Cu2CeBa2Te5 (space group C2/m) / r2SCAN+rVV10 / Fermi-level DOS projected onto Ba 5d orbitals (per eV per Ba atom) 0.090 / Fermi-level DOS projected onto Ce 5d orbitals (per eV per Ce atom) 0.12 / Fermi-level DOS projected onto Ce 4f orbitals (per eV per Ce atom) 3.82 / Fermi-level DOS projected onto Cu 3d orbitals (per eV per Cu atom) 0.39 / Fermi-level DOS projected onto Te 5s orbitals (per eV per Te atom) 0.006 / Fermi-level DOS projected onto Te 5p orbitals (per eV per Te atom) 0.44
sodalite-type Ga3Na4Ge3O12Cl / HSE / calculated smallest direct gap 5.46 eV
AgNH3I (space group P21/m) / r2SCAN+rVV10 / mean Bader atomic volume of silver 21.9 Å³ / mean Bader atomic volume of nitrogen 15.7 Å³ / mean Bader atomic volume of hydrogen 4.0 Å³ / mean Bader atomic volume of iodine 42.9 Å³
HgTiNa (space group Pbcm) / r²SCAN / formation energy per atom -0.14 eV atom⁻¹